First-principles data

Within r2SCAN+D3(BJ), C₁₀H₁₂N₄O₅Se in P1, triclinic is found to have a conventional cell volume (Z = 1) of 298.5 Å³ and a volume per atom of 9.328 Å³. ScLuSe₂ in P4/mmm, tetragonal was studied in HSE06, where its unit cell volume equals 85.09 Å³ and its number of formula units Z equals 1. Within r2SCAN+U, Ni₁₆EuBa₁₅O₃₂ in Pmm2, orthorhombic is found to have a cell volume V (Z = 1) of 995.8 Å³. Within MACE-MPA-0+D3(BJ) (machine-learned potential), Zn₃BeTe₄ in P-4m2, tetragonal is found to have a unit-cell volume of 215.2 Å³, a number of formula units Z of 1 and a volume per atom of 26.90 Å³. Within revPBE, siderite (FeCO₃) in R-3c, rhombohedral is found to have a unit-cell volume (hexagonal axes) of 310.8 Å³ and a number of atoms in the cell of 30. rutile-type IrO₂ was studied in r²SCAN, where its unit cell volume (6 atoms) equals 63.66 Å³. CaAl2Si2-type Cd₂BaAs₂ was studied in r²SCAN, where its unit cell volume (5 atoms) equals 138.5 Å³. Sn₂SrS₃ in I4/mmm, tetragonal was studied in PET-OMAD-S (machine-learned potential), where its cell volume (12 atoms) equals 297.2 Å³. L12 Pt₃Cr in Pm-3m, cubic was studied in PBEsol, where its unit cell volume equals 57.58 Å³ and its number of formula units Z equals 1. Al₈N₅P₃ in P3m1, trigonal was studied in r²SCAN, where its cell volume V (16 atoms) equals 218.1 Å³ and its volume per atom equals 13.63 Å³. Fe₂Cs₃F₉ in P6₃/mmc, hexagonal was studied in PBE+U, where its unit cell volume (Z = 2) equals 550.5 Å³. Within r2SCAN+rVV10, AlHo₃C₃ in Pmma, orthorhombic is found to have a volume of the unit cell of 242.6 Å³, a number of formula units Z of 2 and a volume per atom of 17.33 Å³. AlLiTe₂ in I-42d, tetragonal was studied in PBEsol, where its unit-cell volume equals 471.3 Å³ and its number of formula units Z equals 4. Within r2SCAN+rVV10, C14H15ClO2 in P21 is found to have a cell volume V of 581.1 Å³, a number of atoms in the cell of 64 and a volume per atom of 9.080 Å³. Within LDA, ordered InP₀.₇₅Sb₀.₂₅ in Amm2, orthorhombic is found to have a cell volume of 433.8 Å³ and a number of atoms in the cell of 16. RhCa₂BaO₅ in Immm, orthorhombic was studied in r²SCAN, where its unit cell volume (Z = 2) equals 247.9 Å³. CuSc₂Se in Cmcm, orthorhombic was studied in r²SCAN, where its unit cell volume (Z = 4) equals 305.6 Å³. Within BEEF-vdW, Au₄Ge₄BiSb₃ in P3m1, trigonal is found to have a unit-cell volume (Z = 1) of 284.7 Å³ and a volume per atom of 23.72 Å³. Within rev-vdW-DF2, δ-TaN is found to have a unit cell volume (Z = 4) of 85.20 Å³. Within PBEsol, In2GaAs3 in Cm (remark: doubtful: it relaxed to a cell whose proportions differ from the given one's by over 8%) is found to have a unit-cell volume (Z = 2) of 315.5 Å³ and a volume per atom of 26.29 Å³. RuWO₄ in Cmmm, orthorhombic was studied in PET-MAD-S 1.6 (machine-learned potential), where its unit cell volume equals 130.7 Å³ and its number of atoms in the cell equals 12. Within PBE, PbCaHf2O6 in P4/mmm is found to have a unit cell volume (10 atoms) of 138.5 Å³. Co₇Fe in P-6m2, hexagonal was studied in r²SCAN, where its cell volume V (8 atoms) equals 86.56 Å³. Ni₃Cu₂Co₂ in Cm, monoclinic was studied in PBEsol, where its unit-cell volume equals 149.0 Å³, its number of formula units Z equals 2 and its volume per atom equals 10.64 Å³.